Calculated properties

According to HSE06 hybrid DFT, RaSi6N8 [Imm2] has a computed direct gap E_g^dir of 4.95 eV, a computed energy gap including spin-orbit interaction of 4.57 eV and a computed lowest direct energy gap with spin–orbit effects of 4.95 eV.
According to HSE06 hybrid DFT, C11H7Co2N3O7 [P-1] has a computed direct gap E_g^dir of 3.77 eV.
According to HSEsol, Li2Cd4BeSe6 [I-4] has a computed direct gap E_g^dir of 1.35 eV and a calculated density of 5.23 g/cc.
At the r2SCAN+rVV10 level, As2Te2S [R-3m] shows a computed direct gap E_g^dir of 0.80 eV.
At the r2SCAN0 level, double perovskite NbInCa2O6 shows a computed direct gap E_g^dir of 6.59 eV.
According to HSE06 hybrid DFT, Li3FeVP4O14 [P1] has a computed direct gap E_g^dir of 3.32 eV.
According to HSE06 hybrid DFT, CrY6O12 [R-3] has a computed direct gap E_g^dir of 1.93 eV and a computed energy gap including spin-orbit interaction of 1.85 eV.
According to HSE06 hybrid DFT, C6H12N6O10Zn [P-1] has a computed direct gap E_g^dir of 4.11 eV and a computed energy gap including spin-orbit interaction of 4.08 eV.
At the r2SCAN meta-GGA level, YKC3 [Pmmn] shows a computed direct gap E_g^dir of 0.67 eV.
According to optB88-vdW, Ba6SbB3S12 [P21/c] has a computed direct gap E_g^dir of 2.55 eV.
According to HSE06 hybrid DFT, SnMn2MgO6 [R3] has a computed direct gap E_g^dir of 1.37 eV and a computed energy gap including spin-orbit interaction of 1.24 eV.
According to HSE06 hybrid DFT, InGaSeS [P-3m1] has a computed direct gap E_g^dir of 1.70 eV and a computed energy gap including spin-orbit interaction of 1.70 eV.